{"compound": "CdRhSi2", "space_group": "P4/nmm, #129", "method": "GGA-PBEsol", "D(E) averaged from about 0.2 eV below to about 0.2 eV above EF [states/eV per atom]": 0.294}
{"compound": "(001)-oriented HfGe surface", "space_group": "Fm-3m, #225", "system": "10.7 Å thin film", "method": "r2SCAN+SOC", "D(E) averaged from about 0.2 eV below to about 0.2 eV above EF [states/eV per atom]": 0.218}
{"compound": "LaGa6Si", "space_group": "P4/mmm, #123", "method": "optB88-vdW", "remark": "doubtful", "D(E) averaged from about 0.2 eV below to about 0.2 eV above EF [states/eV per atom]": 0.382}
{"compound": "Nb2S", "space_group": "P4/nmm, #129", "method": "rVV10", "D(E) averaged from about 0.2 eV below to about 0.2 eV above EF [states/eV per atom]": 0.698}
{"compound": "RuCu4Au4", "space_group": "I4/mmm, #139", "system": "lattice fixed to that of RuCu4Ni4", "method": "GGA-PBEsol", "D(E) averaged from about 0.2 eV below to about 0.2 eV above EF [states/eV per atom]": 0.691}
{"compound": "Mn2P", "space_group": "P4/nmm, #129", "experimental value": "Mn2P (hexagonal, P-62m): ordered moment = 1.68 μB (for Mn, 4.2 K, Mn II site)", "method": "r2SCAN meta-GGA", "remark": "not the ground state", "D(E) averaged from about 0.2 eV below to about 0.2 eV above EF [states/eV per atom]": 0.408, "spin polarisation of the electronic states near the Fermi level [%]": -39.31, "largest on-site spin moment [μ_B]": 3.270}
{"compound": "(110)-oriented RuWO5 surface", "space_group": "Pmma, #51", "system": "6.7 Å thin film", "method": "r2SCAN meta-GGA", "D(E) averaged from about 0.2 eV below to about 0.2 eV above EF [states/eV per atom]": 0.283}
{"compound": "Cu4SnSb", "space_group": "P4/mmm", "system": "on the lattice of Ag4SnSb", "method": "r2SCAN+SOC", "D(E) averaged from about 0.2 eV below to about 0.2 eV above EF [states/eV per atom]": 0.401}
{"compound": "NbZrSTe3", "space_group": "P3m1, #156", "method": "DFT-LDA", "D(E) averaged from about 0.2 eV below to about 0.2 eV above EF [states/eV per atom]": 0.688}
{"compound": "BaPt3Cu2", "space_group": "P6/mmm, #191", "method": "LAK", "D(E) averaged from about 0.2 eV below to about 0.2 eV above EF [states/eV per atom]": 0.378}
{"compound": "Cd2Ag3", "space_group": "Immm, #71", "system": "-1.5% axial strain in the [001] direction", "method": "LDA (VWN)", "D(E) averaged from about 0.2 eV below to about 0.2 eV above EF [states/eV per atom]": 0.278}
{"compound": "MnSeTe", "system": "sheet, two layers, turned 180°, Se over Se", "method": "GGA-PBEsol", "D(E) averaged from about 0.2 eV below to about 0.2 eV above EF [states/eV per atom]": 0.485, "spin polarisation of the electronic states near the Fermi level [%]": 14.23, "largest on-site spin moment [μ_B]": 3.095}
{"compound": "Hf2Mo2C3", "space_group": "R-3m", "method": "DFT-LDA", "D(E) averaged from about 0.2 eV below to about 0.2 eV above EF [states/eV per atom]": 0.479}
{"compound": "Ti2WNi", "space_group": "P4/mmm, #123", "method": "r2SCAN+rVV10", "D(E) averaged from about 0.2 eV below to about 0.2 eV above EF [states/eV per atom]": 0.873, "mean carrier speed at the Fermi energy [10⁵ m/s]": 3.387}
{"compound": "Hf3Mn2Pd", "space_group": "P4/mmm, #123", "method": "HSE06 hybrid DFT", "remark": "doubtful: the average over energy may be far from the value at the Fermi level itself, and can even change the other way", "D(E) averaged from about 0.2 eV below to about 0.2 eV above EF [states/eV per atom]": 0.153}
{"compound": "GeP", "space_group": "P-6m2, #187", "method": "DFT-LDA", "D(E) averaged from about 0.2 eV below to about 0.2 eV above EF [states/eV per atom]": 0.422, "mean carrier speed at the Fermi energy [10⁵ m/s]": 10.91}
{"compound": "Heusler HfCo2Ga", "system": "-3% axial strain in the [111] direction", "method": "LDA (VWN)", "D(E) averaged from about 0.2 eV below to about 0.2 eV above EF [states/eV per atom]": 0.667, "mean carrier speed at the Fermi energy [10⁵ m/s]": 2.820, "spin polarisation of the electronic states near the Fermi level [%]": 22.21, "largest on-site spin moment [μ_B]": 0.428}
{"compound": "TiCoGe", "space_group": "P-62m", "method": "rVV10", "remark": "doubtful: the average over energy may be far from the value at the Fermi level itself, and can even change the other way", "D(E) averaged from about 0.2 eV below to about 0.2 eV above EF [states/eV per atom]": 0.837}
{"compound": "VWIn", "space_group": "P3m1, #156", "method": "TPSS", "D(E) averaged from about 0.2 eV below to about 0.2 eV above EF [states/eV per atom]": 0.299, "mean carrier speed at the Fermi energy [10⁵ m/s]": 4.692}
{"compound": "BaMg", "space_group": "P4/mmm", "method": "r2SCAN+D4", "D(E) averaged from about 0.2 eV below to about 0.2 eV above EF [states/eV per atom]": 0.823, "mean carrier speed at the Fermi energy [10⁵ m/s]": 5.283}
{"compound": "Pd6Ga", "space_group": "R-3, #148", "method": "r2SCAN+D3(BJ)", "D(E) averaged from about 0.2 eV below to about 0.2 eV above EF [states/eV per atom]": 0.847}
{"compound": "ZrAuZn2", "system": "slab cut parallel to the (110) plane, approximately 9 Å thick, with Ag on the outermost Zn sites", "method": "HSE06 hybrid DFT", "D(E) averaged from about 0.2 eV below to about 0.2 eV above EF [states/eV per atom]": 0.465}
{"compound": "(11-20)-oriented V3Ru4Zn surface", "space_group": "R-3m, #166", "system": "4.2 Å thin film", "method": "r2SCAN meta-GGA", "D(E) averaged from about 0.2 eV below to about 0.2 eV above EF [states/eV per atom]": 0.909}
{"compound": "ZrPdSi", "space_group": "P63mc", "method": "DFT-LDA", "D(E) averaged from about 0.2 eV below to about 0.2 eV above EF [states/eV per atom]": 0.279}
{"compound": "YCu2Ga2", "space_group": "I4/mmm, #139", "system": "lattice fixed to that of YZn2Ga2", "method": "HSE06 hybrid DFT", "D(E) averaged from about 0.2 eV below to about 0.2 eV above EF [states/eV per atom]": 0.385}
{"compound": "WAg", "space_group": "P4/nmm, #129", "method": "r2SCAN meta-GGA", "D(E) averaged from about 0.2 eV below to about 0.2 eV above EF [states/eV per atom]": 0.363}
{"compound": "Li2GeSTe2", "space_group": "P3m1, #156", "method": "r2SCAN meta-GGA", "D(E) averaged from about 0.2 eV below to about 0.2 eV above EF [states/eV per atom]": 0.452}
{"compound": "YV2Sn2", "space_group": "I4/mmm, #139", "system": "lattice fixed to that of YV2Ge2", "method": "HSE06 hybrid DFT", "D(E) averaged from about 0.2 eV below to about 0.2 eV above EF [states/eV per atom]": 0.308}
{"compound": "InB3N2Sb2", "space_group": "P-4m2", "method": "GGA-PBEsol", "D(E) averaged from about 0.2 eV below to about 0.2 eV above EF [states/eV per atom]": 0.168}
{"compound": "AsGaSe2Te", "space_group": "R3m", "system": "at 8 GPa", "method": "r2SCAN+D4", "D(E) averaged from about 0.2 eV below to about 0.2 eV above EF [states/eV per atom]": 0.235}
{"compound": "SrNiRuGe2", "space_group": "I-4m2, #119", "system": "(001) in-plane biaxial strain of -1.5%", "method": "HSE06 hybrid DFT", "D(E) averaged from about 0.2 eV below to about 0.2 eV above EF [states/eV per atom]": 0.222, "energy difference ΔE with respect to the unstrained lattice [meV per atom]": 5.063, "⟨σ∥⟩ (tension positive) [GPa]": -2.905}
{"compound": "Cu6SiGe", "space_group": "Pmm2, #25", "system": "-1% axial strain in the [100] direction", "method": "rSCAN", "D(E) averaged from about 0.2 eV below to about 0.2 eV above EF [states/eV per atom]": 0.263}